Simulation summary

When PtTeS in P3m1 is calculated with r2SCAN+rVV10, the volume of the conventional unit cell (3 atoms) is 62.88 Å³.